First-principles data

LaIrPO (P4/nmm) | DFT-r2SCAN | unit cell volume 138.8 Å³ | number of formula units Z 2
C54 TiSi<sub>2</sub> (No. 70) | DFT-r2SCAN | unit cell volume 335.0 Å³ | number of atoms in the cell 24 | volume per atom 13.96 Å³
Li<sub>8</sub>Ca<sub>3</sub>MgF<sub>16</sub> (No. 129) | DFT-r2SCAN | unit cell volume 570.6 Å³ | number of atoms in the cell 56
Y<sub>5</sub>Sc<sub>5</sub>Si<sub>6</sub> (No. 38) | DFT-r2SCAN | unit cell volume (Z = 2) 705.3 Å³ | volume per atom 22.04 Å³
Mn<sub>2</sub>CoGe (No. 44) | DFT-r2SCAN | unit cell volume 104.8 Å³ | number of atoms in the cell 8
pyrite-type MnTe<sub>2</sub> | MACE-MPA-0 (a learned potential that was trained on PBE), at its own relaxed structure and not DFT's | unit cell volume (Z = 4) 300.1 Å³
Mn<sub>3</sub>AlAs<sub>3</sub> (No. 20) | r2SCAN+rVV10 | unit cell volume 2947 Å³ | number of formula units Z 20
SrIn<sub>2</sub>O<sub>4</sub> (No. 63) | SevenNet-l3i5 (machine-learned potential) | unit cell volume (28 atoms) 391.3 Å³
In<sub>6</sub>P<sub>4</sub>SbAs (No. 6) | DFT-PBEsol | unit cell volume 327.2 Å³ | number of formula units Z 1 | volume per atom 27.27 Å³
WAlN2 (P3m1) | r2SCAN+SOC | unit cell volume 44.25 Å³ | number of atoms in the cell 4
CsRbWO4 (I-4) | r2SCAN+rVV10 | unit cell volume 419.7 Å³ | number of atoms in the cell 14
Ga<sub>4</sub>BiSb<sub>2</sub>Te (No. 121) | r2SCAN+rVV10 | unit cell volume 490.1 Å³ | number of formula units Z 2
InB<sub>3</sub>N<sub>4</sub> (No. 44) | PBE+D3(BJ) | unit cell volume (16 atoms) 182.5 Å³
Ni<sub>2</sub>AuIn<sub>3</sub> (No. 65) | DFT (LDA) | unit cell volume (12 atoms) 215.9 Å³ | volume per atom 17.99 Å³
In<sub>5</sub>Ge<sub>3</sub> (No. 156) | DFT-r2SCAN | unit cell volume 2084 Å³ | number of atoms in the cell 80
Zr<sub>7</sub>MoB<sub>16</sub> (No. 191) | DFT-r2SCAN | unit cell volume 241.4 Å³ | number of atoms in the cell 24 | volume per atom 10.06 Å³